DFT results

[HSE06 hybrid DFT] MgBeGaF7 [P213]: unit cell volume = 583.2 Å³, number of atoms in the cell = 40
[SG4] TiAg [P4/mmm]: unit cell volume = 32.61 Å³, number of atoms in the cell = 2, volume per atom = 16.31 Å³
[r2SCAN meta-GGA] r-BN: unit cell volume (hexagonal axes, Z = 3) = 55.80 Å³
[MACE-MPA-0 (machine-learned potential)] Mn4FeIr3 [I4/mmm]: unit cell volume = 217.0 Å³, number of atoms in the cell = 16, volume per atom = 13.56 Å³